DFT results

spinel Sn3N4 (space group Fd-3m) by DFT-PBEsol -> unit cell volume 739.9 Å³, number of formula units Z 8